DFT results

Q: What does r2SCAN give for the XPS Sr 3d signal of strontium peroxide in #62 (reference: strontium, in space group 225)?
A: The binding energy with respect to the top of the valence band is 132.17 eV, the shift in binding energy is -2.03 eV, the initial-state contribution to the core-level shift is -3.99 eV and the core-level shift due to final-state effects is 1.97 eV.

Q: What does r2SCAN+U give for the XPS K 2p3/2 signal of potassium tetrafluorocobaltate(II) in #12?
A: The binding energy with respect to the top of the valence band is 293.93 eV.